r2SCAN run on Zr3TiS8 [P-43m] finished: calculated direct band gap = 0.898 eV
AM05 run on Au2MoO4 [Fd-3m] finished: electron effective mass = 1.59 m0
r2SCAN run on Li2O3Zr2 [R-3m] finished: density = 5.69 g/cm³, energy above the convex hull of competing phases = 278 meV per atom, atomisation energy per atom = 5.56 eV per atom, DOS at the Fermi level = 0.21 per eV per atom
SevenNet-0 (machine-learned potential) run on ordered Mg0.2Zn0.8S [R-3m] finished: mean atomic volume = 16.9 A^3/atom